First-principles data

Formula  Space group  Functional  Result
Pb2ZnSnSe4  R-3m  DFT (PBEsol)  unit-cell volume (hexagonal axes) 604.0 Å³; number of formula units Z 3; volume per atom 25.17 Å³
In3AlP4  Pmm2  SCAN+rVV10  unit-cell volume (8 atoms) 191.7 Å³
D019 YMg3  P63/mmc  r2SCAN meta-GGA  unit-cell volume (Z = 2) 200.5 Å³; volume per atom 25.06 Å³
C4H10I3NZr  P-1  r2SCAN+rVV10  unit-cell volume 554.8 Å³; number of formula units Z 2; volume per atom 14.60 Å³